Simulation summary

Crystal  Space group  Functional  Result
GaAl3N4  P-4m2  PBEsol  volume of the unit cell (8 atoms) 85.62 Å³
CaThBr6  C2/m  rVV10  volume of the conventional unit cell 566.0 Å³; number of formula units Z 2; volume per atom 35.37 Å³
AgAuCl4  C2/c  SevenNet-0+D3(BJ) (machine-learned potential)  volume of the unit cell (Z = 4) 573.6 Å³
La2Sb4O8BrCl  I4/mmm  HSE06  volume of the unit cell (32 atoms) 540.4 Å³
Mn2O3(OH)  Pm  r²SCAN+U  unit-cell volume 62.79 Å³; number of formula units Z 1; volume per atom 8.970 Å³
ZrPt3Si2  P6/mmm  HISS  unit-cell volume (Z = 1) 95.16 Å³
Al6Ga2Te3Se5  Pm  LDA  volume of the unit cell 420.9 Å³; number of atoms in the cell 16
Pd6PbBi  P4/mmm  r2SCAN  cell volume (8 atoms) 136.5 Å³